Computed values

## Hf4ZrN5 [I4/m, No. 87]
r2SCAN results
conventional cell volume: 233.6 Å³
number of formula units Z: 2

## SmNiSb2 [P4/nmm, No. 129]
r2SCAN+rVV10 results
conventional cell volume: 180.9 Å³
number of formula units Z: 2

## Fe3Co2NiGe3 [Amm2]
r2SCAN results
conventional cell volume (Z = 2): 223.9 Å³
volume per atom: 12.44 Å³

## pyrite-type OsTe2
HSE06+D3 results
conventional cell volume: 252.1 Å³
number of formula units Z: 4